Computed values

Li3Rh2Ga (P-3m1) | DFT (r2SCAN) | volume of the conventional unit cell 79.74 Å³ | number of formula units Z 1 | volume per atom 13.29 Å³
Pu2BiSb (P4/mmm) | DFT-PBEsol | cell volume (Z = 1) 120.9 Å³
Be4HfZr (C2/m) | DFT (r2SCAN) | cell volume 160.2 Å³ | number of atoms in the cell 12
Hg (P6/mmm) | DFT (r2SCAN) | unit-cell volume (4 atoms) 105.6 Å³
Pb2TiCrO6 (P4/mmm) | PET-OMat-S (machine-learned potential) | cell volume 122.3 Å³ | number of formula units Z 1 | volume per atom 12.23 Å³
chalcopyrite ZnGeAs2 (I-42d) | DFT (r2SCAN) | cell volume 361.3 Å³ | number of formula units Z 4
Hf2ZrSnS8 (C2/m) | rVV10 | unit-cell volume (Z = 2) 556.6 Å³
WRuIr2Pt (C2/m) | DFT (r2SCAN) | cell volume (40 atoms) 580.4 Å³
AgLi2Sb (Fm-3m) | DFT-PBE (remark: doubtful: the cell's symmetry or starting geometry may have kept it from a lower structure) | volume of the conventional unit cell 285.6 Å³ | number of formula units Z 4
Ca3Bi2Te6 (R-3m) | vdW-DF-cx | unit cell volume (hexagonal axes) 1080 Å³ | number of formula units Z 3
Ca3Ag2Sn (P4/mmm) | HISS | volume of the conventional unit cell 162.3 Å³ | number of formula units Z 1 | volume per atom 27.05 Å³
Hg5Cu (P4/mmm) | hybrid DFT (HSE06) | volume of the conventional unit cell (Z = 1) 134.5 Å³ | volume per atom 22.42 Å³
CaPdNiP2 (F222) | r²SCAN+rVV10 | cell volume V 305.7 Å³ | number of atoms in the cell 20
HfCu3 (Pm-3m) | rMS-RPBEl | volume of the unit cell (Z = 1) 58.07 Å³
CuAu-ordered Ga2PAs (P-4m2) | GFN1-xTB (tight binding) | unit cell volume (4 atoms) 92.70 Å³
ZrTi2CuCd2 (I4/mmm) | hybrid DFT (HSE06) | volume of the unit cell (24 atoms) 444.3 Å³
SrCaTi2O6 (Cmcm) | DFT (r2SCAN) | volume of the conventional unit cell 462.4 Å³ | number of formula units Z 4
Sn3SeTe2 (P-3m1) | SCAN | cell volume 181.2 Å³ | number of atoms in the cell 6
alpha-NbO2 (I41/a) | mBEEF | unit cell volume 1126 Å³ | number of formula units Z 32 | volume per atom 11.73 Å³
Pb6STeSe4 (Cm) | DFT (r2SCAN) | unit cell volume 716.1 Å³ | number of formula units Z 2
Cu2ZnSiS3Te (Cm) | DFT (r2SCAN) | unit cell volume (16 atoms) 317.3 Å³
Ta2NbV2N5 (P3m1) | PET-OMAD-S (machine-learned potential) | unit cell volume (10 atoms) 98.11 Å³
PbHg2SeTe2 (Cm) | PET-MAD-S 1.6 (machine-learned potential) | cell volume V (Z = 4) 814.9 Å³
AuAg2 (Immm) | DFT-PBEsol | conventional cell volume 100.2 Å³ | number of formula units Z 2